[r²SCAN] Sr2AlS3 [No. 4]: mean atomic volume = 26 A^3/atom
[r2SCAN+U] CrGeRuO6 [No. 102]: Cr-site Vzz = -0.60 ×10²¹ V/m², Cr-site field-gradient asymmetry parameter = 0.56, modulus of the chromium nuclear quadrupole coupling e²Qq/h = 2.19 MHz, highest NQR transition frequency for Cr = 1.15 MHz, Ge-site Vzz = -2.63 ×10²¹ V/m², Ge-site field-gradient asymmetry parameter = 0.50
[r²SCAN] ferroelectric orthorhombic zirconia: calculated energy gap = 4.4 eV [expt.: ZrO2 (phase not stated): band gap 5.8 eV]
[HSE] β-silicon nitride, substitutional Hf impurity at the Si site complexed with a substitutional Hf impurity at the Si site (HfSi–HfSi): total magnetisation (charge state 0) = 0 μ_B, total magnetisation (charge state -1) = 1 μ_B, total magnetisation (charge state -2) = 0 μ_B